Simulation summary

formula  theory  remark  result
Co(0001) on top of CaO(110) (rock salt type)  r2SCAN+rVV10  this method failed a lab check: a work of adhesion's change between two substrates  work of separation (WoS) 1.65 J m-2; adhesion energy Wad (capped at twice the metal's surface energy) 1.65 J m-2; contact angle θ 111 °
R-3 CaPdF6(12-32) on P63mc MgTe(10-10)  r2SCAN+rVV10  -  work of interfacial separation 2.98 J m-2; minimum interfacial distance 1.83 Å; interface dipole Δ 1.95 eV
Cmcm HfSi2(001) on Pnma ScAlO3(001)  r2SCAN+rVV10  this method failed a lab check: work of separation  work of interfacial separation 1.22 J m-2
Sr(111) on top of N-ended Ta₂N(112̄1) (ε-Fe2N type)  r2SCAN+rVV10  -  work of separation (WoS) 1.65 J m-2; interlayer distance at the interface 1.72 Å
Fdd2 Y3Ge5(010) on Cmcm ZrSi2(001)  r2SCAN+rVV10  -  work of interfacial separation 1.87 J m-2; minimum interfacial distance 2.43 Å; contact potential difference Φ(Y₃Ge₅) − Φ(ZrSi₂) -0.858 eV
cubic AlP(111)A covered by trigonal La₂O₃(0001)  r2SCAN+rVV10  -  work of interfacial separation 1.88 J m-2; minimum interfacial distance 1.84 Å; interface dipole Δ -1.57 eV
tetragonal ZrO₂(001) covered by X₁-La₂SiO₅(100)  r2SCAN+rVV10  -  work of interfacial separation 1.29 J m-2; minimum interfacial distance 2.11 Å; interface dipole Δ -1.77 eV
P63/mmc InGaO3(0001) on P-3m1 Ba5Ta4O15(0001)  r2SCAN+rVV10  -  work of interfacial separation 0.50 J m-2; minimum interfacial distance 1.97 Å; interface dipole Δ 1.31 eV